First-principles data

Compound & Space group & Method & Result \\
\hline
platinum nickel germanide PtNi$_2$Ge$_4$ & R$\bar{3}$m & DFT-PBEsol & unit-cell volume (hexagonal axes, Z = 3) 318.0 Å³ \\
radium gallium selenide Ra$_3$Ga$_2$Se$_6$ & C2/c & r2SCAN+rVV10 & unit-cell volume (44 atoms) 1396 Å³ \\
titanium sulfide TiS$_2$ & P4$_2$/mnm & HISS & unit-cell volume (Z = 2) 115.6 Å³; volume per atom 19.27 Å³ \\
EuY2F8 & Cm & DFT-r2SCAN & unit-cell volume (Z = 2) 291.9 Å³ \\
Pd$_3$Hg intermetallic & I4/mmm & DFT-r2SCAN & unit-cell volume 129.0 Å³; number of atoms in the cell 8 \\
Cd2ZnCl6 & C2/m & PET-OMat-S+D3(BJ) (machine-learned potential) & unit-cell volume (Z = 2) 430.6 Å³; volume per atom 23.92 Å³ \\
LaN2 & Fm-3m & DFT-r2SCAN & unit-cell volume 198.8 Å³; number of atoms in the cell 12; volume per atom 16.57 Å³ \\
WSiC2 & P3m1 & PET-MAD-S 1.6 (machine-learned potential) & unit-cell volume 91.31 Å³; number of formula units Z 2 \\